Calculated properties

FeBe12 (I4/mmm); r2SCAN; mean Bader charge (Fe): -0.16 e; mean Bader charge (Be): 1.16 e
InNbF6 (Fm-3m); r2SCAN; mean Bader charge (In): 1.01 e; mean Bader charge (Nb): 3.17 e; mean Bader charge (F): -0.70 e
K3Rh2O6 (R-3); r2SCAN; mean Bader charge (K): 0.86 e; mean Bader charge (Rh): 1.63 e; mean Bader charge (O): -0.98 e
TlMn2O4 (C2/c); r2SCAN+U; mean Bader charge (Tl): 1.42 e; mean Bader charge (Mn): 1.71 e; mean Bader charge (O): -1.21 e
TiTa3C4 (Pm-3m); r2SCAN; mean Bader charge (Ti): 1.75 e; mean Bader charge (Ta): 2.04 e; mean Bader charge (C): -1.97 e
TiP (titanium phosphide) (P6_3/mmc); r2SCAN; mean Bader charge (Ti): 1.52 e; mean Bader charge (P): -1.52 e
BeInF3 (Pnma); r2SCAN; mean Bader charge (Be): 1.78 e; mean Bader charge (In): 0.94 e; mean Bader charge (F): -0.91 e
Ca2Co2GaC (Immm); r2SCAN; mean Bader charge (Ca): 1.39 e; mean Bader charge (Co): -0.45 e; mean Bader charge (Ga): -0.44 e; mean Bader charge (C): -1.45 e
La2Ni2GeSi (P4mm); r2SCAN; mean Bader charge (La): 1.28 e; mean Bader charge (Ni): -0.48 e; mean Bader charge (Ge): -0.91 e; mean Bader charge (Si): -0.71 e
CaAg5Al7 (Imm2); r2SCAN; mean Bader charge (Ca): 1.36 e; mean Bader charge (Ag): -1.16 e; mean Bader charge (Al): 0.64 e
ZnSnO3 (zinc metastannate) (R-3c); r2SCAN; mean Bader charge (Zn): 1.32 e; mean Bader charge (Sn): 2.61 e; mean Bader charge (O): -1.31 e
Tl2PaBr6 (P2_1/c); r2SCAN+rVV10; mean Bader charge (Tl): 0.71 e; mean Bader charge (Pa): 2.30 e; mean Bader charge (Br): -0.62 e
cubic barium stannate (Pm-3m); r2SCAN; mean Bader charge (Ba): 1.58 e; mean Bader charge (Sn): 2.59 e; mean Bader charge (O): -1.39 e
CaNb3O8 (Cm); r2SCAN; mean Bader charge (Ca): 1.60 e; mean Bader charge (Nb): 2.74 e; mean Bader charge (O): -1.23 e
ordered Ba0.5Sr0.5In3 (P-6m2); r2SCAN; mean Bader charge (Ba): 1.17 e; mean Bader charge (Sr): 1.36 e; mean Bader charge (In): -0.42 e
Pd4Cu3In (P4/mmm); r2SCAN; mean Bader charge (Pd): -0.36 e; mean Bader charge (Cu): 0.21 e; mean Bader charge (In): 0.78 e
C11H13BrN2O2 (P2_1); r2SCAN+rVV10; mean Bader charge (C): 0.23 e; mean Bader charge (H): 0.24 e; mean Bader charge (O): -1.23 e; mean Bader charge (N): -1.24 e; mean Bader charge (Br): -0.72 e
C2H3Cl3 (trichloroethane) (P2_1/c); r2SCAN+rVV10; mean Bader charge (C): 0.19 e; mean Bader charge (H): 0.12 e; mean Bader charge (Cl): -0.25 e
Nb12AuAl3 (Pmmm); r2SCAN; mean Bader charge (Nb): 0.20 e; mean Bader charge (Au): -1.81 e; mean Bader charge (Al): -0.21 e
CrZn5 (Cmmm); r2SCAN; mean Bader charge (Cr): 0.58 e; mean Bader charge (Zn): -0.12 e
NpPS4 (I4_1/acd); r2SCAN; mean Bader charge (Np): 1.95 e; mean Bader charge (P): 1.63 e; mean Bader charge (S): -0.89 e
Mg2Si (Pnma); r2SCAN; mean Bader charge (Mg): 1.55 e; mean Bader charge (Si): -3.10 e
YbRu3B2 (P6/mmm); r2SCAN; mean Bader charge (Yb): 1.45 e; mean Bader charge (Ru): -0.29 e; mean Bader charge (B): -0.29 e
Ti5Al3 (Cmmm); r2SCAN; mean Bader charge (Ti): 0.56 e; mean Bader charge (Al): -0.93 e